Computed values

PET-OMat-S+D3(BJ) (machine-learned potential) run on chalcopyrite CuAlS2 (space group I-42d) finished: volume of the conventional unit cell = 288.6 Å³, number of formula units Z = 4, volume per atom = 18.04 Å³
MACE-MPA-0 (machine-learned potential) run on Fe2PdNi (space group I4/mmm) finished: unit cell volume (8 atoms) = 101.7 Å³, volume per atom = 12.71 Å³
r2SCAN+rVV10 run on LiIn2PaSe4 (space group P2/m) finished: unit-cell volume = 213.4 Å³, number of atoms in the cell = 8
AM05 run on Y2NiZn (space group P4/mmm) finished: volume of the unit cell (4 atoms) = 80.84 Å³